Task: estimate the r2SCAN with HSE06 band edges result for a H(i) center in ordered MgSiAs0.5P1.5 in C2 (in the growth that favours it most).
Answer: formation energy in the +1 charge state with the Fermi level at the valence band maximum 0.39 eV and formation energy in the -1 charge state with the Fermi level at the valence band maximum 3.18 eV

Task: estimate the r2SCAN result for BaCa3Ni in Pm-3m.
Answer: Ba local moment 0.15 Bohr magnetons and Ni local moment 0.36 Bohr magnetons

Q: What does r2SCAN give for Sr2YRuO6 in Fm-3m?
A: The electric field gradient V_zz at Sr is 0.053 ×10²¹ V/m², the quadrupole asymmetry parameter for strontium is 0.00, the magnitude of C_Q(Sr) is 0.392 MHz, the highest pure quadrupole resonance frequency of strontium is 0.065 MHz, the electric field gradient V_zz at Y is -0.177 ×10²¹ V/m² and the quadrupole asymmetry parameter for yttrium is 0.00.

Q: What does r2SCAN give for Sr3Au2Zn2As4 in C2/m?
A: The calculated band gap is 0.00 eV.

Task: estimate the r2SCAN result for GdCl2F in C2/c.
Answer: spacing between the uppermost valence band and the next one of like spin 0.00 eV

Task: estimate the r2SCAN result for MgZn2SSe2 in Cmc21.
Answer: calculated band gap 2.64 eV

Q: What does r2SCAN give for K2SnCl4·H2O in Pnma?
A: The ε(0) is 9.9.

Task: estimate the r2SCAN+rVV10 shifted to the HSE06 gap result for Cs2LaGaCl6 in Fm-3m.
Answer: n(0) 1.75, electronic dielectric constant 3.08, RI at 589 nm 1.80, Abbe value 25, absorption threshold for vertical transitions at α = 1 μm⁻¹ 4.33 eV and calculated excess of the optical onset over the energy gap 0.17 eV

Q: What does r2SCAN give for Sc2RuZnC in P4/mmm?
A: The calculated band gap is 0.00 eV.

Q: What does r2SCAN+SOC give for RaPb5S6 in C2/m?
A: The magnitude of the valence-band spin splitting is 0.00 meV, the spin-splitting coefficient α_VB is 0.00 eV Å, the CB spin splitting is 0.00 meV and the conduction-band spin-splitting coefficient α is 0.00 eV Å.

Task: estimate the HSE06 result for AuCoO2 in P63/mmc (-2.25% uniaxial strain along [0001]).
Answer: volume 10.8 Å³ per atom

Task: estimate the r2SCAN result for NbPd2 in Immm.
Answer: perceptual lightness L* 78, a* 2, color parameter b* 0.00 and C*_ab 2

Q: What does r2SCAN+rVV10 give for Sc3AsTe3 in P63/m?
A: The magnitude of C_Q(As) is 33.7 MHz, the highest pure quadrupole resonance frequency of arsenic is 16.9 MHz, the electric field gradient V_zz at Te is -6.32 ×10²¹ V/m² and the quadrupole asymmetry parameter for tellurium is 0.84.

Q: What does r2SCAN+rVV10 give for Cs2MgU2Se6 in C2/m?
A: The U local moment is 2.03 Bohr magnetons.

Q: What does r2SCAN give for Tb(SeO3)Cl in Pnma?
A: The Tb 5d orbital occupancy per atom is 1.2, the occupied Tb 5d band centre relative to the VBM is -2.65 eV, the Se 4p orbital occupancy per atom is 2.1, the occupied Se 4p band centre relative to the VBM is -4.53 eV, the Cl 3p orbital occupancy per atom is 5.5 and the occupied Cl 3p band centre relative to the VBM is -1.13 eV.

Q: What does HSE06 give for Hg7P6Br4 in P2_1/c?
A: The calculated smallest direct gap is 2.34 eV, the calculated E_g (with SOC) is 2.40 eV and the calculated spin-orbit-corrected direct band-gap energy is 2.40 eV.

Q: What does r2SCAN+rVV10 give for C16H14O5 in P21?
A: The C 2p orbital occupancy per atom is 2.7, the occupied C 2p band centre relative to the VBM is -4.32 eV, the H 1s orbital occupancy per atom is 0.6, the occupied H 1s band centre relative to the VBM is -5.27 eV, the O 2p orbital occupancy per atom is 4.5 and the occupied O 2p band centre relative to the VBM is -4.06 eV.

Q: What does r2SCAN give for Na3DyBi2S6 in C2/m (remark: 4f levels left out)?
A: The E_hull is 0.0 meV/atom, the theoretical density is 4.96 g/cc and the energy of formation including the spin-orbit interaction is -1.250 eV atom⁻¹.

Q: What does HSE06 give for Ca4Zr3O10 in I4/mmm?
A: The calculated minimum direct band gap is 5.157 eV.

Task: estimate the r2SCAN result for a neutral In vacancy in PrNiIn4 in Cmcm (site 4a at 0 0 0, In-rich).
Answer: unrelaxed formation energy E_f 1.07 eV and net magnetic moment change without the 4f contribution 0.0 Bohr magnetons

Q: What does r2SCAN+SOC give for Lu2ZnO4 in Fd-3m?
A: The spin-orbit splitting energy Δ_0 of the valence band is 0.18 eV, the magnitude of the valence-band spin splitting is 0.00 meV, the spin-splitting coefficient α_VB is 0.00 eV Å, the CB spin splitting is 0.00 meV and the conduction-band spin-splitting coefficient α is 0.00 eV Å.

Q: What does r2SCAN+rVV10 give for tetragonal CuGaSe2(110) with a cubic AlAs(110) overlayer?
A: The interface separation energy is 1.52 J/m^2, the shortest distance across the interface is 2.34 Å and the interface dipole (ID) is -0.0445 eV.

Task: estimate the r2SCAN+rVV10 result for C15H16N2O4 in P-1.
Answer: electron effective mass along a direction 3° from [100] 1.6 mₑ and m_e* at 10° from the ab-plane normal 7.0 mₑ

Task: estimate the r2SCAN shifted to the HSE06 gap result for Sr7Y6F31 in R3.
Answer: n(0) 1.64, electronic dielectric constant 2.68, RI at 589 nm 1.78 and birefringence in the long-wavelength limit 0.080